DFT results

## FeAl (space group #123), isolated Cu solute atom
DFT (r2SCAN) results
remark: it replaces Fe
solution energy E_sol at solute saturation: -0.07 eV
volume change: 0.1 Å³ per solute atom

## Ca3Si2O7 (space group #46)
DFT (r2SCAN) results
conduction-band effective mass along c: 0.51 mₑ
electron effective mass along a: 0.53 mₑ
me*[010]: 0.56 mₑ

## beta-GaAlO3
AFQMC on cohesion (with the RPA's size correction) results
AFQMC cohesive energy: 5.70 eV per atom
ratio of the correlation contribution to the total cohesive energy: 33 %

## Cs2W(O2)4 (space group #14)
r²SCAN+rVV10 results
magnetization M: 0.0 μB per atom